Computed values

[DFT-r2SCAN] NiPt2 (P21/c): plasma frequency ωp = 4.74 eV, Fermi-surface rms average of vF = 3.82 ×10⁵ m/s, electrical resistivity times electron MFP = 10.2 ×10⁻¹⁶ Ω m², minimum plasma frequency = 4.30 eV, largest principal plasma frequency = 5.04 eV, best-axis ρλ = 9.08 ×10⁻¹⁶ Ω m²